DFT results

| Formula | Symmetry | Case | Functional | Mean of the two principal surface stresses (tension positive) [N/m] |
|---|---|---|---|---|
| Rh3Ti | #221 | (1 1 1) facet, Rh3Ti-terminated, with Rh3Ti beneath | DFT (r2SCAN) | 1.4 |
| TaAgAu | P4/nmm | (001) surface, ending in Ag over Au | DFT (r2SCAN) | 0.9 |
| Sc2BC2 | I4/mmm | (110) surface, ending in Sc2BC2 over Sc2BC2 | DFT (r2SCAN) | 1.9 |
| CoZr2 | #140 | (2 1 1) facet, Co-terminated, with Zr beneath | DFT (r2SCAN) | 1.3 |
| In5AgLa | #123 | (0 0 1) facet, terminated by a half-occupied layer of Ag, with 2 In beneath | DFT (r2SCAN) | 1.0 |
| FeHo2C4 | #72 | (1 1 0) facet, Ho-terminated, with C beneath | DFT (r2SCAN) | 2.0 |
| TlPr2 | #59 | (0 0 1) facet, Tl-terminated, with Pr beneath | DFT (r2SCAN) | 1.1 |
| Sc3As2S | P-3m1 | (10-10) surface, ending in Sc (out of ScAs) over As (out of ScAs) and ScS | DFT (r2SCAN) | -0.3 |
| AuCaP | #194 | (10-10) facet, AuP-terminated, with 2 Ca beneath | DFT (r2SCAN) | -0.9 |
| ZrTe3 | #11 | (1 0 1) facet, Te-terminated, with Zr, Te, Te and Te beneath | r2SCAN+rVV10 | -0.1 |
| ReEuBa2O6 | #225 | (1 0 0) facet, terminated by a half-occupied layer of Ba, with O beneath | DFT (r2SCAN) | -1.2 |
| rock-salt ScSb | - | (1 1 1) facet, terminated by a half-occupied layer of Sc, with Sb beneath | r2SCAN+rVV10 | -0.9 |
| PSe | #14 | (0 0 1) facet, P-terminated, with Se beneath | r2SCAN+rVV10 | 0.0 |
| Y3C | Immm | (013) surface, ending in half a plane of Y over half a plane of Y, half a plane of C, half a plane of Y, half a plane of Y and Y | r2SCAN+rVV10 | 0.3 |
| GaCoTh | #189 | (10-10) facet, Th-terminated, with Co beneath | DFT (r2SCAN) | 1.4 |
| Ir2Gd5 | #15 | (1 1 0) facet, Gd-terminated, with Ir beneath | DFT (r2SCAN) | 0.8 |
| Ta3P | #86 | (1 0 0) facet, TaP-terminated, with Ta beneath | DFT (r2SCAN) | 3.0 |
| β-IrTi | #221 | (1 0 0) facet, terminated by a half-occupied layer of Ir, with Ti beneath | DFT (r2SCAN) | 3.7 |
| Rh3SmC | #221 | (1 1 0) facet, terminated by a half-occupied layer of Rh, with SmRhC beneath | DFT (r2SCAN) | 2.2 |
| Fe11Si | #65 | (1 0 0) facet, Fe11Si-terminated, with Fe11Si beneath | DFT (r2SCAN) | 1.9 |
| Cu3NiMg2 | #166 | (01-12) facet, terminated by a half-occupied layer of Cu, with Mg beneath | DFT (r2SCAN) | 1.1 |
| Li2GeO3 | #36 | (1 0 0) facet, Li-terminated, with O beneath | DFT (r2SCAN) | 0.2 |
| MoN2 | #194 | (10-10) facet, Mo-terminated, with 4 N beneath | DFT (r2SCAN) | 2.1 |
| pyrite-type SiAs2 | Pa-3 | (110) surface, ending in As over Si2As2 | DFT (r2SCAN) | 0.6 |
| NbSc2 | #12 | (1 0 0) facet, Sc-terminated, with ScNb beneath | DFT (r2SCAN) | 0.8 |
| In2Ba7Se6F8 | #12 | (0 1 0) facet, In2Ba7Se6F8-terminated, with In2Ba7Se6F8 beneath | DFT (r2SCAN) | 0.1 |
| Y2Ir3Al | R-3m | (0001) surface, ending in half a plane of Al over Y | DFT (r2SCAN) | 4.1 |
| Ga2CuS4 | #111 | (0 0 1) facet, terminated by a half-occupied layer of Cu, with 2 S beneath | DFT (r2SCAN) | 0.3 |
| SrIr2O6 | P-31m | (10-11) surface, ending in 2 O over Ir | DFT (r2SCAN) | 0.7 |
| TaNiP8 | P-31c | (10-10) surface, ending in TaP4 over 2 P | DFT (r2SCAN) | 0.9 |
| AlNaGe | #129 | (0 0 1) facet, Na-terminated, with Ge beneath | DFT (r2SCAN) | 0.5 |
| Bi3O2S3 | #139 | (1 1 8) facet, S-terminated, with Bi, Bi and O2S2 beneath | r2SCAN+rVV10 | -0.5 |